Computed values

crystal  symmetry  method  remark  result
Mg3SeS2  P-3m1  r²SCAN+rVV10  -  total spin moment 0.00 μB/formula unit
Ti4Nb2HgSb  Pmmm, #47  r²SCAN  -  total spin moment 0.00 μB/formula unit
Lu2MnCrC4  Pmmn, #59  GGA-PBE  -  total magnetic moment per formula unit 0.00 μB
cubic AlAs  -  r²SCAN+rVV10  -  total magnetic moment per formula unit 0.00 μB
zinc-blende MgSe  F-43m  HSE06+D3  -  magnetic moment 0.00 μB/formula unit
Rh3VAs4  Pm, #6  r²SCAN+SOC  another spin order may be lower  magnetic moment 1.53 μB/formula unit
CrMnAl  P3m1, #156  r²SCAN  -  magnetic moment 0.00 μB per formula unit
V2CoC  R3m  LDA  -  magnetic moment per formula unit 0.31 μB